Within hybrid DFT (HSE06), Ga replacing Pt (4-fold site) in IrLa2Pt3Si4 (space group P-4m2) (site fraction 1/12) (remark: doubtful: it includes the strain energy of another functional's geometry) is found to have a substitution energy of 1.78 eV. 21H-carborundum was studied in DFT (r2SCAN) (remark: signs depend on the cell's orientation), where its electrons' part of the Pockels coefficient (r33) equals -0.96 pm/V, its electrons' part of the Pockels coefficient (r13) equals 0.53 pm/V, its electrons' part of the Pockels coefficient (r51) equals 0.52 pm/V and its electrons' part of the Pockels coefficient (r22) equals -0.11 pm/V. Within DFT (r2SCAN), a neutral O monovacancy in AuBiO2 (space group P2_1/m) is found to have a change of the net moment by a vacancy of 0.00 μB. ZrTe2 (0001) on SrCO3 (001) was studied in r2SCAN+rVV10 (remark: this method failed a lab check: work of separation), where its work of separation equals 0.26 J/m².